DFT results

When hexagonal molybdenum diselenide (0001)/monoclinic ScAl3N4(010) [wurtzite (11-20)] is calculated with r2SCAN+rVV10 with HSE06 band edges, the valence band lineup (MoSe2 measured from ScAl3N4) is 0.81 eV and the conduction band lineup (MoSe2 measured from ScAl3N4) is -2.83 eV.
We ran r2SCAN+rVV10 with HSE06 band edges on R-3c Cr2O3(0001) on R-3c Fe2O3(0001) and found that its valence band lineup (Cr2O3 measured from Fe2O3) is 0.40 eV and its conduction band lineup (Cr2O3 measured from Fe2O3) is 1.50 eV.
When cubic silver bromide (100)/tetragonal lead titanate (100) is calculated with r2SCAN+rVV10 with HSE06 band edges, the valence band lineup (AgBr measured from PbTiO3) is 0.685 eV and the conduction band lineup (AgBr measured from PbTiO3) is -0.229 eV.
When cubic calcium telluride (100)/monoclinic indium tantalate (010) is calculated with r2SCAN+rVV10 with HSE06 band edges, the valence band lineup (CaTe measured from InTaO4) is 3.43 eV and the conduction band lineup (CaTe measured from InTaO4) is 0.0923 eV.
When Cmcm CsCuO(100) on C2/c BiVO4(010) is calculated with r2SCAN+rVV10 with HSE06 band edges, the valence band lineup (CsCuO measured from BiVO4) is 2.49 eV and the conduction band lineup (CsCuO measured from BiVO4) is 1.54 eV.
When cubic gallium phosphide (110)/cubic gallium arsenide (110) is calculated with r2SCAN+rVV10 with dielectric-dependent hybrid r2SCAN band edges, the valence band lineup (GaP measured from GaAs) is -0.57 eV.
We ran r2SCAN+rVV10 with HSE06 band edges on tetragonal Ga2AsP(100) [zincblende (110)]/tetragonal tin monoxide (001) and found that its valence band lineup (Ga2AsP measured from SnO) is -0.18 eV and its conduction band lineup (Ga2AsP measured from SnO) is 1.33 eV.
We ran r2SCAN+rVV10 with HSE06 band edges on orthorhombic AlInN2(010) [wurtzite (10-10)]/monoclinic vanadium pentoxide (001) and found that its valence band lineup (AlInN2 measured from V2O5) is 1.71 eV and its conduction band lineup (AlInN2 measured from V2O5) is 1.39 eV.
When P212121 BaGeO3(001) on P42/mnm SnO2(101) is calculated with r2SCAN+rVV10 with HSE06 band edges, the valence band lineup (BaGeO3 measured from SnO2) is -0.738 eV and the conduction band lineup (BaGeO3 measured from SnO2) is 1.91 eV.
When cubic SiGe(110)/chalcopyrite magnesium germanium phosphide (110) is calculated with r2SCAN+rVV10 (remark: not checked against measurements), the valence band lineup (SiGe measured from MgGeP2) is 1.19 eV.
When I4/mmm CaO2(001) on I-42m Zr3GeO8(001) is calculated with r2SCAN+rVV10 with HSE06 band edges, the valence band lineup (CaO2 measured from Zr3GeO8) is 1.65 eV and the conduction band lineup (CaO2 measured from Zr3GeO8) is 1.04 eV.
When P-3m1 AgScSe2(10-14) on P4/nmm AgLaOS(103) is calculated with r2SCAN+rVV10 with HSE06 band edges, the valence band lineup (AgScSe2 measured from AgLaOS) is 0.82 eV and the conduction band lineup (AgScSe2 measured from AgLaOS) is -0.22 eV.
We ran r2SCAN+rVV10 with HSE06 band edges on tetragonal barium calcium tungstate (001)/tetragonal PZT 50/50 (110) [perovskite (100)] and found that its valence band lineup (Ba2CaWO6 measured from Pb2ZrTiO6) is -1.12 eV.
We ran r2SCAN+rVV10 with HSE06 band edges on I4/mmm Bi2O2Se(103) on R-3m Bi2Te3(0001), fit 2 and found that its valence band lineup (Bi2O2Se measured from Bi2Te3) is -0.0644 eV and its conduction band lineup (Bi2O2Se measured from Bi2Te3) is 0.622 eV.
When C2/m As2Te3(100) on P21/m Bi2In4S9(101) is calculated with r2SCAN+rVV10 with HSE06 band edges, the valence band lineup (As2Te3 measured from Bi2In4S9) is 0.92 eV.
When rock-salt magnesium oxide (100)/cubic sodium bromide (100), coincidence cell 2 is calculated with r2SCAN+rVV10 with HSE06 band edges, the valence band lineup (MgO measured from NaBr) is 0.600 eV and the conduction band lineup (MgO measured from NaBr) is 1.96 eV.